Computed values

Crystal, Symmetry, System, measured, Method, Result
TlLuTe2, R-3m, interstitial H, -, r2SCAN+rVV10 with HSE06 band edges, (0/-) level relative to the valence band maximum 0.01 eV; (0/-) level's depth below the conduction band minimum 0.95 eV
C14H17FO4, P-1, -, -, HSE, theoretical VBM–CBM gap 4.68 eV
InPt8Y3, "R3m, no. 160", -, -, r²SCAN, average Bader charge of Y 1.80 e; average Bader charge of Pt -0.75 e; average Bader charge of In 0.56 e
CrAl2S4, "P-1, no. 2", -, -, r²SCAN, √⟨u²⟩ per Cartesian component for Al at 298 K 0.091 Å; √⟨u²⟩ per Cartesian component for Cr at 298 K 0.139 Å; √⟨u²⟩ per Cartesian component for S at 298 K 0.085 Å
AlBaF6, "R-3m, no. 166", -, -, HSE, max abs(m) in F atomic spheres 0.16 μ_B
β-silver gallate (0 1 0), -, 3.5 Å thin film, -, EV93, surface electron affinity χ 4.06 eV
MgNiIn, I4mm, -, -, HSE, theoretical VBM–CBM gap 0.00 eV
AlTi2N, "R3m, no. 160", -, "AlTi2N (211 MAX phase, P63/mmc): resistivity 34.3 μΩ cm (300 K, sample b, residual resistivity ratio 2.8)", r²SCAN, resistivity ρ at 300 K 18.0 uOhm cm
ULi4F8, "Pnma, no. 62", -, -, r2SCAN+U, theoretical smallest valence-to-conduction band separation at the same k-point 1.98 eV; theoretical band gap with SOC 1.78 eV
PdCu2Au, Pmmn, -, -, r²SCAN, "absorption cross section per particle volume (C_abs/V) for a small sphere immersed in water, 400 to 700 nm 22 μm²/μm³; absorption cross section per particle volume (C_abs/V) for a small sphere immersed in water, 700 to 1350 nm 4.8 μm²/μm³"
SnAg2Te2S, "Cmc21, no. 36", -, -, HSE06 + SOC, intrinsic a-axis conductivity per unit relaxation time (σ_a/τ) at T = 300 K 6e-05 ×10¹⁸ per Ω m s; intrinsic a-axis conductivity per unit relaxation time (σ_a/τ) at T = 600 K 0.023 ×10¹⁸ per Ω m s; intrinsic a-axis conductivity per unit relaxation time (σ_a/τ) at T = 900 K 0.18 ×10¹⁸ per Ω m s; σ_bb/τ at zero doping and T = 300 K 9.5e-05 ×10¹⁸ per Ω m s; σ_bb/τ at zero doping and T = 600 K 0.035 ×10¹⁸ per Ω m s; σ_bb/τ at zero doping and T = 900 K 0.28 ×10¹⁸ per Ω m s
SrAl2SnO6, P-3m1, -, -, PBE0, theoretical E_g (direct) 3.611 eV